DFT (r2SCAN) predicts that the Li-Nb-Rh-Tl compound LiNbRhTl (space group F4̄3m, No. 216) has a calculated lowest direct bandgap of 1.126 eV. DFT (r2SCAN) gives the (010) surface of Bi2O3 (space group Pbcn) (7.8 Å film) a calculated lowest direct bandgap of 3.072 eV. In experiments on bulk Bi2O3 (β, tetragonal, P-421c), the band gap is 2.58 eV.